Computed values

* ScAuIn (10-10) [P-62m], 17.6 Å thick film: r²SCAN mean distance to the nearest neighbour 2.828 Å, distance between the film's outermost nuclei 16.62 Å, shortest distance between two atoms 2.760 Å
* CuHg2InSe4 [I-42m], with the lattice vectors of CuHg2GaSe4: r²SCAN mean distance to the nearest neighbour 2.460 Å, mean distance from the In site to its 4 nearest neighbours 2.585 Å
* Zn2Hg4Se3S3 [P1], with the lattice vectors of Cd2Hg4Se3S3: r²SCAN mean distance to the nearest neighbour 2.515 Å, mean distance from the Zn site to its 4 nearest neighbours 2.458 Å
* La2TiZnAs2O2 [P-4m2], +1.5% [100] uniaxial strain, lateral dimensions fixed: r²SCAN mean distance to the nearest neighbour 2.469 Å, shortest distance from As to its first shell of neighbours 2.562 Å, longest distance from As to its first shell of neighbours 2.580 Å
* Hf5Zn [P4/mmm], (110) surface, 8.9 Å film: r²SCAN mean distance to the nearest neighbour 2.910 Å, distance between the film's outermost nuclei 6.732 Å, shortest distance between two atoms 2.815 Å
* Al4NbGa3 [I4/mmm], with the lattice vectors of Zr4NbGa3: r²SCAN mean distance to the nearest neighbour 2.803 Å, mean distance from the Al site to its 14 nearest neighbours 3.117 Å
* MgScAu2Si2 [P-6m2], (11-20) surface, 6.3 Å film: r²SCAN mean distance to the nearest neighbour 2.556 Å, distance between the film's outermost nuclei 4.325 Å, shortest distance between two atoms 2.453 Å
* ordered Cu2ZnSi0.5Ge0.5Se3Te [Pm], strained +3.6% in shear between [010] and [100]: HSE mean distance to the nearest neighbour 2.409 Å, shortest distance from Te to its first shell of neighbours 2.515 Å, longest distance from Te to its first shell of neighbours 2.655 Å
* Mo2RhCo [Pmmm], +3.6% [001] uniaxial strain, lateral dimensions fixed: r²SCAN mean distance to the nearest neighbour 2.645 Å, shortest distance from Co to its first shell of neighbours 2.666 Å, longest distance from Co to its first shell of neighbours 2.774 Å
* Fe5Ga [Cmmm], +1.6% biaxial strain in the (001) plane, other dimensions held: r²SCAN mean distance to the nearest neighbour 2.512 Å, shortest distance from Ga to its first shell of neighbours 2.538 Å, longest distance from Ga to its first shell of neighbours 3.066 Å
* SrPd4O8 [R-3m], +3% equibiaxial strain in (0001), other strain components zero: r²SCAN mean distance to the nearest neighbour 2.106 Å, shortest distance from Pd to its first shell of neighbours 2.047 Å, longest distance from Pd to its first shell of neighbours 2.180 Å
* FePtF6 [R-3], with the lattice vectors of CuPtF6: r²SCAN (remark: doubtful: two programs disagree under PBEsol) mean distance to the nearest neighbour 1.956 Å
* Nb2Mo2AgCu3 [P4mm], +1.6% equibiaxial strain in (001), other strain components zero: r²SCAN mean distance to the nearest neighbour 2.673 Å, shortest distance from Mo to its first shell of neighbours 2.633 Å, longest distance from Mo to its first shell of neighbours 3.323 Å
* Ba2Zn3 [R-3m], with the lattice vectors of Ba2Au3: r²SCAN mean distance to the nearest neighbour 3.158 Å, mean distance from the Zn site to its first shell of neighbours 3.104 Å
* ordered Mg0.2Cd0.2Zn0.6Te (010) [Imm2], 8.8 Å thick film: HSE mean distance to the nearest neighbour 2.662 Å, distance between the film's outermost nuclei 7.365 Å, shortest distance between two atoms 2.604 Å
* ScAu5 [P-62m], (10-10) surface, 4.3 Å film: r²SCAN mean distance to the nearest neighbour 2.815 Å, distance between the film's outermost nuclei 2.968 Å, shortest distance between two atoms 2.788 Å